Calculated properties

Co3Si4O10(OH)2 (space group P-1) by r2SCAN+U+rVV10 → volume of the unit cell 225.3 Å³, number of formula units Z 1
Bi2Sb2STe5 (space group Pm) by PBE+D3(BJ) → volume of the unit cell 312.4 Å³, number of atoms in the cell 10